{"formula": "Bi1 Ga2 S4 Sb1", "sg": "P2", "xc": "PET-OMat-S (machine-learned potential)", "highest zone-center phonon frequency of the computed cell [cm⁻¹]": 338.7}
{"formula": "tetradymite (Bi2Te2S)", "xc": "r2SCAN+rVV10", "sliding barrier ΔE_slide [meV/Å^2]": 2.08, "barrier height for layer gliding (at the higher-barrier gap where there are two) [meV/Å^2]": 2.08}
{"formula": "N4 O1 Ti8", "sg": "P-4m2", "xc": "r²SCAN", "enthalpy of formation [eV atom⁻¹]": -1.70}
{"formula": "ordered GaSi0.5Ge0.5Te", "sg": "Cm", "xc": "r2SCAN+rVV10", "mass density [g/cm^3]": 5.059, "average distance from each atom to its closest neighbor [Å]": 2.486, "average distance from Ge to its 4 nearest neighbors [Å]": 2.435, "average distance from Si to its 4 nearest neighbors [Å]": 2.424}
{"formula": "Co4 In1 Ti1", "sg": "F-43m", "xc": "r²SCAN", "Ti 3d orbital occupancy per atom": 2.9, "band center ε_3d − EF of occupied Ti states [eV]": -2.16, "Co 3d orbital occupancy per atom": 7.7, "band center ε_3d − EF of occupied Co states [eV]": -2.88, "In 5s orbital occupancy per atom": 1.2, "band center ε_5s − EF of occupied In states [eV]": -7.14}
{"formula": "ScZr5", "sg": "Cmmm", "xc": "r²SCAN", "zz component of the Sc electric-field-gradient tensor in its principal axis system [×10²¹ V/m²]": 0.24, "(Vxx − Vyy)/Vzz at the Sc site": 0.56, "Sc quadrupolar coupling constant CQ (absolute value) [MHz]": 1.29, "highest-frequency Sc NQR line [MHz]": 0.268}
{"formula": "Al1 O4 V2", "sg": "P212121", "xc": "r2SCAN+U", "enthalpy of formation [eV atom⁻¹]": -2.69}
{"formula": "As4 Ga4 S1 Zn1", "sg": "R3m", "case": "hole-type charge carriers", "xc": "r2SCAN + SOC", "remark": "The undoped crystal's own electrons and holes change the coefficient by 10 μV/K or more up to 10¹⁸ per cm³ at 900 K, and the second set's often at heavier doping and lower temperature too. Those values hang on the gap, and on giving electrons and holes the same relaxation time. r2SCAN usually makes a gap too narrow. HSE06 gives these bands a gap of 1.32 eV", "peak thermoelectric power factor per relaxation time at 300 K for a thermopower magnitude of 100 μV/K or more [×10¹⁰ W/(m K² s)]": 2.4, "peak thermoelectric power factor per relaxation time at 600 K for a thermopower magnitude of 100 μV/K or more [×10¹⁰ W/(m K² s)]": 9.3, "peak thermoelectric power factor per relaxation time at 900 K for a thermopower magnitude of 100 μV/K or more [×10¹⁰ W/(m K² s)]": 18}
{"formula": "V5Ge2As", "sg": "I4/mcm", "xc": "r²SCAN", "zz component of the Ge electric-field-gradient tensor in its principal axis system [×10²¹ V/m²]": 7.53, "(Vxx − Vyy)/Vzz at the Ge site": 0.51, "Ge quadrupolar coupling constant CQ (absolute value) [MHz]": 35.7, "highest-frequency Ge NQR line [MHz]": 5.82, "zz component of the As electric-field-gradient tensor in its principal axis system [×10²¹ V/m²]": 5.83, "(Vxx − Vyy)/Vzz at the As site": 0.00}
{"formula": "Ir1 Rh6 Sc1", "sg": "P4/mmm", "xc": "r²SCAN", "volume-specific absorption cross-section σ_abs/V of a small sphere in H₂O (400–700 nm) [μm²/μm³]": 9.3, "volume-specific absorption cross-section σ_abs/V of a small sphere in H₂O (700–1350 nm) [μm²/μm³]": 2.3}
{"formula": "Co1 Dy1 Ga1", "sg": "Pnma", "xc": "r²SCAN", "Ga 4p orbital occupancy per atom": 2.5, "band center ε_4p − EF of occupied Ga states [eV]": -2.39}
{"formula": "TaRu5", "sg": "Cmmm", "xc": "r²SCAN", "reflectivity (450 nm) [%]": 67, "reflectivity (550 nm) [%]": 65, "reflectivity (633 nm) [%]": 67, "reflectivity (650 nm) [%]": 67}
{"formula": "TiIrPtGa", "sg": "I-4m2", "xc": "r²SCAN", "density of states at the Fermi level with spin-orbit coupling [per eV per atom]": 0.11}
{"formula": "Bi2 Er1 I1 O4", "sg": "P4/mmm", "xc": "r²SCAN", "shortest Bi–O distance [Å]": 2.23, "shortest Er–O distance [Å]": 2.37, "shortest Bi–I distance [Å]": 3.64}
{"formula": "As3 Ga5 S3", "sg": "Pmm2", "case": "Ga-site Ni (NiGa), 1a site (0, 0, 0), most favorable growth conditions for the defect", "xc": "r2SCAN with HSE06 band edges", "formation energy at the VBM for charge state +1 [eV]": 1.34, "formation energy at the VBM for charge state 0 [eV]": 1.31, "formation energy at the VBM for charge state -1 [eV]": 1.79, "formation energy at the VBM for charge state -2 [eV]": 3.12, "formation energy at the VBM for charge state -3 [eV]": 5.16}
{"formula": "Heusler Cu2CoSn", "xc": "r²SCAN", "enthalpy of formation [eV atom⁻¹]": 0.18}
{"formula": "R-3m KLuS2(10-14) on Pm-3m KZnF3(110)", "xc": "r2SCAN+rVV10 with HSE06 band edges", "valence-band offset (KLuS2 minus KZnF3) [eV]": 4.06, "conduction-band offset (KLuS2 minus KZnF3) [eV]": 0.968}
{"formula": "cubic PbS(100)/tetragonal GeO2(100) interface", "xc": "r2SCAN+rVV10", "W_sep [J/m2]": 0.40, "shortest interfacial contact distance [Å]": 3.13, "dipole potential step across the interface [eV]": -1.26}
{"formula": "Al1 Cd1 N1 O1", "sg": "Pca21", "xc": "HSE", "net magnetic moment μ [μB/atom]": 0.00}
{"formula": "Dy2S3", "sg": "Pnma", "case": "at 300 K", "xc": "r²SCAN", "κL ∥ a (within one 100 nm grain) [W m-1 K-1]": 1.5, "intragrain lattice thermal conductivity along b for a grain size of 100 nm [W m-1 K-1]": 3.0, "intragrain lattice thermal conductivity along c for a grain size of 100 nm [W m-1 K-1]": 1.3}
{"formula": "Al3 Ge2 La2 Lu1 Ni1", "sg": "Amm2", "xc": "GGA-PBEsol", "volume [Å3/atom]": 20.3}
{"formula": "LiRh4In3", "sg": "I4/mmm", "xc": "r²SCAN", "partial DOS of Rh 4d states at EF per eV and Rh atom": 0.51, "partial DOS of In 5s states at EF per eV and In atom": 0.022, "partial DOS of In 5p states at EF per eV and In atom": 0.13}
{"formula": "tetragonal CsAgCl2", "xc": "r2SCAN+rVV10", "phonon free energy Fph(50 K) [meV/atom]": 16, "phonon free energy Fph(100 K) [meV/atom]": 7, "phonon free energy Fph(200 K) [meV/atom]": -27, "phonon free energy Fph(298 K) [meV/atom]": -72, "phonon free energy Fph(600 K) [meV/atom]": -254, "phonon free energy Fph(1000 K) [meV/atom]": -556}
{"formula": "Y2Ni4GeAs3", "sg": "P-4m2", "case": "neutral Ni vacancy (site 1 of 3), 30-atom cell", "xc": "SG4", "electronic density of states near the Fermi level (within about 0.4 eV) [states/eV per atom]": 0.489}
{"formula": "ordered AlP0.6As0.2Sb0.2", "sg": "R3m", "xc": "SevenNet-0 (machine-learned potential)", "wavenumber of the lowest-lying optical phonon at the Brillouin zone centre (negative if imaginary) [cm⁻¹]": 39.39}
{"formula": "Al2 Fe1 Pd8", "sg": "C2/m", "xc": "r²SCAN", "product of resistivity and electron mean free path along the least favourable axis [×10⁻¹⁶ Ω m²]": 15.8, "spin polarisation of the current [%]": 48}
{"formula": "Ti3SbS8", "sg": "R-3m", "xc": "r2SCAN+rVV10", "density of states at the Fermi level with spin-orbit coupling [per eV per atom]": 0.26}
{"formula": "La4Pt2Au3", "sg": "P-3m1", "xc": "r²SCAN", "imaginary part of the interband dielectric function at 3 eV": 8.8, "imaginary part of the interband dielectric function at 5 eV": 9.0}
{"formula": "LaFe2In2B", "sg": "P4/mmm", "xc": "PET-OMat-S (machine-learned potential)", "bulk modulus B [GPa]": 89}
{"formula": "Cu1 Se5 Y6", "sg": "C2/m", "xc": "r²SCAN", "volume-specific absorption cross-section σ_abs/V of a small sphere in H₂O (400–700 nm) [μm²/μm³]": 26, "volume-specific absorption cross-section σ_abs/V of a small sphere in H₂O (700–1350 nm) [μm²/μm³]": 10}
{"formula": "ordered GeS0.2Se0.6Te0.2", "sg": "R3m", "case": "at 8 GPa", "xc": "r²SCAN", "volume [Å3/atom]": 20.4}
{"formula": "Ag1 Au5 Mg3", "sg": "P63/mcm", "xc": "r²SCAN", "enthalpy of formation [eV atom⁻¹]": -0.43}